Calculated properties

- BiAg$_{4}$ (space group Ccce, #68): DFT (PBE) cell volume 440.5 Å³, number of atoms in the cell 20, volume per atom 22.02 Å³
- Ag$_{2}$InSb (space group R$\bar{3}$m, #166): DFT (r2SCAN) cell volume V (hexagonal axes) 268.8 Å³, number of atoms in the cell 12